Calculated properties

AlPtAc (P2₁3) by r²SCAN => compression modulus 77 GPa
CdLa₂O₂ (I4/mmm) by PET-OMat-S (machine-learned potential) => compression modulus 48 GPa
C7H3BrFNO3 (P21) by r2SCAN+rVV10 => compression modulus 16 GPa
GaAuNi (Cmcm) by r²SCAN => compression modulus 137 GPa
Y3RhPtIn3Ge (P-6) by r²SCAN => compression modulus 99 GPa
Al₂Ba₃Si₄ (C2/m) by r²SCAN => compression modulus 50 GPa
stibnite Sb₂S₃ (Pnma) by AM05, Reuss's bound, as under hydrostatic pressure => compression modulus 15 GPa [measured: bulk modulus = 26.9 GPa]
Ga₂YSr (P4/mmm) by r²SCAN => compression modulus 47 GPa
AlZnAu₂Li (P3m1) by PBEsol => compression modulus 90 GPa
ZnHgS₂ (Pmn2₁) by PBEsol => compression modulus 68 GPa
PtSCl₂ (P1̄) by rev-vdW-DF2 => compression modulus 21 GPa
Ca3AlO (Pm-3m) by r²SCAN => compression modulus 55 GPa